Calculated properties

- Lu (P63/mmc): DFT-LDA unit cell volume 51.96 Å³, number of atoms in the cell 2
- monoclinic Rb2Fe2US4 (C2/m): r2SCAN meta-GGA unit cell volume (18 atoms) 424.8 Å³, volume per atom 23.60 Å³
- MnN2Se2 (P-3m1): rev-vdW-DF2 unit cell volume 102.8 Å³, number of atoms in the cell 5
- cubic indium (Fm-3m): DFT (PBEsol) unit cell volume (4 atoms) 101.7 Å³, volume per atom 25.43 Å³